DFT results

infinite-layer SrFeO₂ | r²SCAN+U | C_V at 50 K: 14.8 J/(mol K) | C_V at 100 K: 42.8 J/(mol K) | C_V at 200 K: 73.2 J/(mol K) | C_V at 298 K: 85.2 J/(mol K) | C_V at 600 K: 95.6 J/(mol K) | C_V at 1000 K: 98.4 J/(mol K)
La₆BiAs₂P₃ in C2/m, monoclinic | r²SCAN+rVV10 | energy above the convex hull: 30 meV/atom | cohesive energy (E_coh): 5.43 eV atom⁻¹ | total DOS at the Fermi energy: 0.05 per eV per atom | γ_bare: 1.6 mJ/(mol K²) | density ρ: 6.01 g/cc | ΔE_f with SOC: -1.712 eV atom⁻¹
ZrTiPd in I4mm | PBEsol+DMFT | γ: 7.116 mJ/(mol K²)
Mo₂Co₃Ag in P6̄m2, hexagonal, lattice fixed to that of Mo₂Co₃Ni | PBEsol+DMFT | γ: 22.716 mJ/(mol K²)
Nb₄Ir₅ in I4/mmm, tetragonal | PBEsol+DMFT | γ: 14.661 mJ/(mol K²)
AgGaTe2 in I-42d | PET-OMAD-S (machine-learned potential) | coefficient of linear expansion at 300 K averaged over the three principal axes: 8.902 ppm/°C | Grüneisen coefficient at a temperature of 300 K: 0.918 | isobaric heat capacity C_p at T = 300 K: 97.32 J/(mol K) | entropy at 298.15 K: 177.92 J/(mol K); vs experimental value: linear thermal expansion coefficient = 4.2 10⁻⁶/K, standard entropy = 186.8 J/(mol K) (298 K, EMF)
ScCu2Au8 in C2/m | r2SCAN meta-GGA | energy above the convex hull: 28 meV/atom | cohesive energy (E_coh): 3.83 eV atom⁻¹ | total DOS at the Fermi energy: 0.28 per eV per atom | γ_bare: 7.3 mJ/(mol K²) | density ρ: 15.85 g/cc | ΔE_f with SOC: -0.273 eV atom⁻¹
CuGa₂ with 1/7 of the Cu sublattice occupied by Ag and 3/14 of the Ga sublattice by Sb | r2SCAN meta-GGA (remark: it fails the test of stability) | volume change on formation from the elements: -5.41 % | formation energy relative to the pure elements: 0.0223 eV/atom | energy above the convex hull of competing phases: 0.15 eV/atom
Y₅ScAu₆ in Immm, orthorhombic | r2SCAN meta-GGA | energy above the convex hull: 43 meV/atom | cohesive energy (E_coh): 4.66 eV atom⁻¹ | total DOS at the Fermi energy: 0.53 per eV per atom | γ_bare: 15.1 mJ/(mol K²) | density ρ: 10.32 g/cc | ΔE_f with SOC: -0.929 eV atom⁻¹
BaCu₂O₂ in I4₁/amd, tetragonal | r2SCAN meta-GGA | C_V at 50 K: 41.0 J/(mol K) | C_V at 100 K: 70.0 J/(mol K) | C_V at 200 K: 94.5 J/(mol K) | C_V at 298 K: 107.0 J/(mol K) | C_V at 600 K: 119.5 J/(mol K) | C_V at 1000 K: 122.5 J/(mol K)
RhAu₃Zn₄ in P4/mmm, tetragonal | r2SCAN meta-GGA | energy above the convex hull: 23 meV/atom | cohesive energy (E_coh): 3.00 eV atom⁻¹ | total DOS at the Fermi energy: 0.24 per eV per atom | γ_bare: 4.48 mJ/(mol K²) | density ρ: 13.22 g/cc | ΔE_f with SOC: -0.301 eV atom⁻¹
a-Ge₃₈As₂₃Te₃₉ (at.%) | r²SCAN+rVV10 (remark: a learned potential made the glass) | S_vib at T = 300 K: 5.15 k_B per atom | ZPVE: 23.7 meV/atom
Tm₅Ir₄Si₁₀ in P4/mbm, tetragonal | r2SCAN meta-GGA (remark: 4f levels left out) | energy above the convex hull: 6 meV/atom | total DOS at the Fermi energy: 0.34 per eV per atom | γ_bare: 15.4 mJ/(mol K²) | density ρ: 9.54 g/cc | ΔE_f with SOC: -0.949 eV atom⁻¹
AgGa3 in Pm-3m | r2SCAN meta-GGA | energy above the convex hull: 147 meV/atom | cohesive energy (E_coh): 2.70 eV atom⁻¹ | total DOS at the Fermi energy: 0.41 per eV per atom | γ_bare: 3.84 mJ/(mol K²) | density ρ: 7.45 g/cc
Y₂Tc₃Os in P6₃/mmc, hexagonal, temperature: 300 | self-consistent phonons (a learned potential corrected by r²SCAN, on DFT's structure as the potential relaxed it when warm) | SCPH phonon entropy S_ph(300 K) from an ML potential with an r²SCAN correction: 217.8 J/(mol K) | lattice anharmonicity σ at 300 K (SCPH with an r²SCAN-corrected force field, zero-point effects omitted): 0.27
LaO in Fddd, orthorhombic | r²SCAN+rVV10 | C_V at 50 K: 12.4 J/(mol K) | C_V at 100 K: 25.4 J/(mol K) | C_V at 200 K: 39.4 J/(mol K) | C_V at 298 K: 44.4 J/(mol K) | C_V at 600 K: 48.4 J/(mol K) | C_V at 1000 K: 49.4 J/(mol K)